{"formula": "Ag6InBi", "sg": "Pmm2", "xc": "r2SCAN", "unit cell volume [Å³]": 155.8, "number of atoms in the cell": 8, "volume per atom [Å³]": 19.47}
{"formula": "CaPdGa2", "sg": "Cmcm, No. 63", "xc": "r2SCAN", "unit cell volume (Z = 4) [Å³]": 303.0}